{"compound": "lead indium chloride (PbIn6Cl8)", "space_group": "R-3, #148", "method": "r2SCAN+rVV10", "calculated lowest direct bandgap [eV]": 2.70, "calculated fundamental gap including spin–orbit effects [eV]": 2.51}
{"compound": "copper hafnium fluoride (CuHfF6)", "space_group": "C2/m, #12", "method": "r2SCAN", "calculated lowest direct bandgap [eV]": 1.22, "calculated fundamental gap including spin–orbit effects [eV]": 1.20}
{"compound": "zinc nickel oxide (Zn2Ni3O8)", "space_group": "C2/m, #12", "method": "GW (G0W0 from r2SCAN)", "calculated lowest direct bandgap [eV]": 1.86, "QP weight at the VBM": 0.66, "Z factor at the conduction band edge": 0.67, "calculated fundamental gap including spin–orbit effects [eV]": 1.83, "calculated direct band gap with SOC [eV]": 1.86}
{"compound": "AlSiCN", "space_group": "P3m1, #156", "method": "r2SCAN", "calculated lowest direct bandgap [eV]": 4.78}
{"compound": "Cu2CdB2O6", "space_group": "P21/c", "method": "HSE06", "calculated lowest direct bandgap [eV]": 3.63}
{"compound": "potassium copper fluoride (K4Cu3F10)", "space_group": "I4/mmm, #139", "method": "HSE06", "calculated lowest direct bandgap [eV]": 2.26}
{"compound": "rubidium nickel plutonium oxide (Rb3NiPu2O9)", "space_group": "P-3m1, #164", "method": "HSE06", "calculated lowest direct bandgap [eV]": 0.48}
{"compound": "Ag2CdSiSeS3", "space_group": "Cm, #8", "method": "HSE06", "calculated lowest direct bandgap [eV]": 2.01, "calculated fundamental gap including spin–orbit effects [eV]": 1.85}